Simulation summary

* ZrPd₂Zn in P4/mmm: a learned potential, on a structure that the potential relaxed and DFT didn't volume by a learned potential, on a structure that it relaxed and DFT didn't 15.82 Å³ per atom, formation energy by a learned potential, on a structure that it relaxed and DFT didn't -0.650 eV per atom, energy above rivals by a learned potential, on a structure that it relaxed and DFT didn't 83 meV per atom